Compound & Symmetry & Functional & Result & experimental value \\
\hline
SrAu2F8 & I422 & r2SCAN & Raman shift of the strongest line 579 cm⁻¹; percentage share of the strongest Raman line in the spectrum's area 41; Raman efficiency of the strongest peak 150 ×10⁻⁹ per cm per sr; sum of the scattering efficiencies of all Raman lines 360 ×10⁻⁹ per cm per sr; mean ε$_∞$ 2.41 & - \\
t-lanthanum orthovanadate & - & r2SCAN & Raman shift of the strongest line 375 cm⁻¹; percentage share of the strongest Raman line in the spectrum's area 26; Raman efficiency of the strongest peak 290 ×10⁻⁹ per cm per sr; sum of the scattering efficiencies of all Raman lines 1100 ×10⁻⁹ per cm per sr; mean ε$_∞$ 3.91 & - \\
Li$_2$SO$_4$·H$_2$O & P2$_1$ & r2SCAN & Raman shift of the strongest line 1001 cm⁻¹; percentage share of the strongest Raman line in the spectrum's area 35; Raman efficiency of the strongest peak 48 ×10⁻⁹ per cm per sr; sum of the scattering efficiencies of all Raman lines 140 ×10⁻⁹ per cm per sr; mean ε$_∞$ 2.19 & - \\
LiSr$_4$Si$_4$N$_8$F & P4nc & r2SCAN & Raman shift of the strongest line 235 cm⁻¹; percentage share of the strongest Raman line in the spectrum's area 11; Raman efficiency of the strongest peak 20 ×10⁻⁹ per cm per sr; sum of the scattering efficiencies of all Raman lines 180 ×10⁻⁹ per cm per sr; mean ε$_∞$ 4.21 & - \\
Cd4BeTe5 & I-4 & r²SCAN+rVV10 and r²SCAN & Raman shift of the strongest line 64 cm⁻¹; percentage share of the strongest Raman line in the spectrum's area 34; Raman efficiency of the strongest peak 1300 ×10⁻⁹ per cm per sr; sum of the scattering efficiencies of all Raman lines 3800 ×10⁻⁹ per cm per sr; mean ε$_∞$ 7.47 & - \\
Sr7Sn(BO3)6 & R-3 & r2SCAN & Raman shift of the strongest line 351 cm⁻¹; percentage share of the strongest Raman line in the spectrum's area 24; Raman efficiency of the strongest peak 38 ×10⁻⁹ per cm per sr; sum of the scattering efficiencies of all Raman lines 150 ×10⁻⁹ per cm per sr; mean ε$_∞$ 2.97 & - \\
Nd$_3$CuGeS$_7$ & P6$_3$ & r2SCAN & Raman shift of the strongest line 367 cm⁻¹; percentage share of the strongest Raman line in the spectrum's area 42; Raman efficiency of the strongest peak 1400 ×10⁻⁹ per cm per sr; sum of the scattering efficiencies of all Raman lines 3400 ×10⁻⁹ per cm per sr; mean ε$_∞$ 7.01 & - \\
NdPt$_5$ & P6/mmm & r2SCAN & Raman shift of the strongest line 98 cm⁻¹ & - \\
Ba3SrCa2W2O12 & P1 & r2SCAN & Raman shift of the strongest line 827 cm⁻¹; percentage share of the strongest Raman line in the spectrum's area 25; Raman efficiency of the strongest peak 130 ×10⁻⁹ per cm per sr; sum of the scattering efficiencies of all Raman lines 540 ×10⁻⁹ per cm per sr; mean ε$_∞$ 4.13 & - \\
post-perovskite magnesium metagermanate & Cmcm & r2SCAN & Raman shift of the strongest line 668 cm⁻¹; percentage share of the strongest Raman line in the spectrum's area 77; Raman efficiency of the strongest peak 150 ×10⁻⁹ per cm per sr; sum of the scattering efficiencies of all Raman lines 200 ×10⁻⁹ per cm per sr; mean ε$_∞$ 3.65 & - \\
strontium bromate & Cc & r2SCAN & Raman shift of the strongest line 838 cm⁻¹; percentage share of the strongest Raman line in the spectrum's area 14; Raman efficiency of the strongest peak 120 ×10⁻⁹ per cm per sr; sum of the scattering efficiencies of all Raman lines 850 ×10⁻⁹ per cm per sr; mean ε$_∞$ 2.89 & - \\
GaPO3Se & P1 & r2SCAN & Raman shift of the strongest line 251 cm⁻¹; percentage share of the strongest Raman line in the spectrum's area 30; Raman efficiency of the strongest peak 140 ×10⁻⁹ per cm per sr; sum of the scattering efficiencies of all Raman lines 450 ×10⁻⁹ per cm per sr; mean ε$_∞$ 3.21 & - \\
gallium monosulfide & R3m & r²SCAN+rVV10 and r²SCAN & Raman shift of the strongest line 189 cm⁻¹; percentage share of the strongest Raman line in the spectrum's area 59; Raman efficiency of the strongest peak 1900 ×10⁻⁹ per cm per sr; sum of the scattering efficiencies of all Raman lines 3300 ×10⁻⁹ per cm per sr; mean ε$_∞$ 5.90 & GaS (hexagonal, P63/mmc): electronic permittivity = 6.7 (in the basal plane) \\
SrSbAsO$_6$ & P312 & r2SCAN & Raman shift of the strongest line 702 cm⁻¹; percentage share of the strongest Raman line in the spectrum's area 79; Raman efficiency of the strongest peak 220 ×10⁻⁹ per cm per sr; sum of the scattering efficiencies of all Raman lines 280 ×10⁻⁹ per cm per sr; mean ε$_∞$ 3.26 & - \\
CaGa$_4$O$_7$ & C2/c & r2SCAN & Raman shift of the strongest line 539 cm⁻¹; percentage share of the strongest Raman line in the spectrum's area 37; Raman efficiency of the strongest peak 62 ×10⁻⁹ per cm per sr; sum of the scattering efficiencies of all Raman lines 170 ×10⁻⁹ per cm per sr; mean ε$_∞$ 3.15 & - \\
hexagonal dysprosium sesquioxide & - & r2SCAN & Raman shift of the strongest line 515 cm⁻¹; mean ε$_∞$ 4.17 & Dy2O3 (Ia-3): electronic permittivity = 3.42 (optical region, evaporated thin film) \\